According to rev-vdW-DF2, CaAg2Se2 (P-3m1) has a net moment per formula unit of 0.00 μB. At the r2SCAN+U level, NbTiO4 (Pc, monoclinic) shows a net moment per formula unit of 1.00 μB. According to DFT (r2SCAN), UCo3B2 (P6/mmm) has a net moment per formula unit of 1.63 μB. At the PBE+U level, FeLiRb2F6 (R-3m, rhombohedral) (remark: other calculations of this phase find no net moment) shows a net moment per formula unit of 5.0 μB. According to r2SCAN+U, Li4NiFe3(PO4)4 (Pm) has a net moment per formula unit of 2.00 μB. According to DFT (r2SCAN), Zn3PF3 (Pm-3m, cubic) has a net moment per formula unit of 0.00 μB. According to DFT (r2SCAN), Sn6Au2Mn (Immm, orthorhombic) has a net moment per formula unit of 3.46 μB. According to hybrid DFT (HSE06), GaZnCuSe3 (Cm, monoclinic) has a net moment per formula unit of 0.00 μB.